First-principles data

La2PbHfO6 (R3) | PBEsol | conventional cell volume (hexagonal axes) 475.7 Å³ | number of atoms in the cell 30
Fe6InSb (P4/mmm) | HSE06 (remark: doubtful) | volume of the unit cell 117.1 Å³ | number of atoms in the cell 8 | volume per atom 14.63 Å³